Calculated properties

C54 TiSi2 (Fddd); r2SCAN; conventional cell volume (24 atoms): 334.9 Å³; volume per atom: 13.95 Å³
K3GaCrN4 (potassium gallium chromium nitride) (Pnna); r2SCAN; conventional cell volume (36 atoms): 618.8 Å³; volume per atom: 17.19 Å³
Hf2CoN (hafnium cobalt nitride) (Cmcm); HSE06; conventional cell volume: 219.9 Å³; number of formula units Z: 4; volume per atom: 13.74 Å³
In5NP2As2 (R3m); PET-OMat-S (machine-learned potential); conventional cell volume (hexagonal axes): 764.7 Å³; number of atoms in the cell: 30; volume per atom: 25.49 Å³
Pd12Sn3Sb (P4/mmm); r2SCAN; conventional cell volume: 257.1 Å³; number of formula units Z: 1; volume per atom: 16.07 Å³
C16H12N2O5Zn (P21); r2SCAN+rVV10; conventional cell volume (72 atoms): 699.8 Å³
Sn4P5N3 (R3); r2SCAN; conventional cell volume (hexagonal axes, 36 atoms): 610.4 Å³
AlB2As3 (Fmm2); rev-vdW-DF2; conventional cell volume (Z = 4): 516.2 Å³; volume per atom: 21.51 Å³
InOsO4 (indium osmium oxide) (P21/c); r2SCAN; conventional cell volume: 142.0 Å³; number of formula units Z: 2; volume per atom: 11.83 Å³
SrEu4Mg intermetallic (P4/mmm); r2SCAN; conventional cell volume (6 atoms): 249.1 Å³; volume per atom: 41.52 Å³
Cr8Os intermetallic (I4/mmm); PBEsol; conventional cell volume: 207.3 Å³; number of atoms in the cell: 18; volume per atom: 11.52 Å³
Nb10FeRe (I4/mmm); r2SCAN; conventional cell volume (Z = 2): 412.4 Å³
MnRh2Sn intermetallic (I4/mmm); SevenNet-0 (machine-learned potential); conventional cell volume (Z = 2): 124.8 Å³; volume per atom: 15.61 Å³
ordered LiBr0.75Cl0.25 (Pm-3m); PBE; conventional cell volume (8 atoms): 161.7 Å³; volume per atom: 20.21 Å³
Ca2Cu2AsSb (Pmma); PET-OMat-S (machine-learned potential); conventional cell volume: 263.1 Å³; number of formula units Z: 2
Cs2MgCl4 (cesium magnesium chloride) (I4/mmm); PBEsol; conventional cell volume (14 atoms): 427.1 Å³
Y2Zn6Ge3 (yttrium zinc germanide) (P-62m); PBEsol; conventional cell volume: 191.2 Å³; number of formula units Z: 1
BeGeP2 (I-42d); HSE06+D3; conventional cell volume (Z = 4): 268.0 Å³
Pd4Cu5Ge (P4/m); r2SCAN; conventional cell volume (Z = 1): 131.5 Å³
Ge3Si5 (P3m1); GFN1-xTB (tight binding); conventional cell volume: 182.8 Å³; number of formula units Z: 1
InAlHg4Sr2Si2 (C2); rMS-RPBEl; conventional cell volume (20 atoms): 486.5 Å³; volume per atom: 24.32 Å³
Zr6CoAlSb (zirconium cobalt aluminum antimonide) (P-6); PBEsol; conventional cell volume: 181.0 Å³; number of formula units Z: 1
ScW2C (scandium tungsten carbide) (I4/mmm); r2SCANh; conventional cell volume: 117.4 Å³; number of formula units Z: 2
CuCd4O5 (copper cadmium oxide) (P21/c); r2SCAN+U; conventional cell volume: 247.4 Å³; number of atoms in the cell: 20